1. triclinic Al2Sc13 (P-1): r2SCAN number of interstitial electrons per formula unit 1.02
2. monoclinic CN2O2Y6 (C2/m): r2SCAN number of interstitial electrons per formula unit 0.66
3. monoclinic Ba7Pt3Sr (Cm): r2SCAN+rVV10 number of interstitial electrons per formula unit 0.17
4. monoclinic Ba6In2Pt (P21/c): r2SCAN number of interstitial electrons per formula unit 0.27
5. hexagonal Ca10Ge3Pt7 (P63/mcm): r2SCAN number of interstitial electrons per formula unit 0.20
6. cubic Ag6AlBa12 (Im-3): r2SCAN number of interstitial electrons per formula unit 0.83
7. tetragonal AuK2 (I4/mcm): r2SCAN number of interstitial electrons per formula unit 0.08
8. tetragonal Au2Ca3 (P4/mbm): r2SCAN number of interstitial electrons per formula unit 0.10
9. hexagonal CaMg5 (P6/mmm): r2SCAN number of interstitial electrons per formula unit 4.22
10. cubic Ba2PdRhSr6 (Fm-3m): r2SCAN number of interstitial electrons per formula unit 0.26
11. cubic Dy6Mn23 (Fm-3m): r2SCAN number of interstitial electrons per formula unit 0.17
12. monoclinic IrMg13 (C2/m): r2SCAN number of interstitial electrons per formula unit 0.81
13. Sc3Cu (Pnma): r2SCAN number of interstitial electrons per formula unit 0.56